First-principles data

Task: estimate the PET-OMAD-S (machine-learned potential) result for barium calcium antimonide (BaCa₂Sb₂) in P-3m1, #164.
Answer: entropy at 298.15 K 217.80 J/(mol K)

Q: What does GGA-PBEsol give for scandium silver selenide (ScAgSe₂) in P-42₁m, #113?
A: The entropy at 298.15 K is 154.36 J/(mol K).

Q: What does GGA-PBEsol give for intermetallic PtPd in P-6m2, #187?
A: The entropy at 298.15 K is 79.90 J/(mol K).

Task: estimate the r²SCAN result for trigonal BaSi₂ in P-3m1, #164 (at a pressure of 0.5 GPa).
Answer: entropy at 298.15 K 94.26 J/(mol K)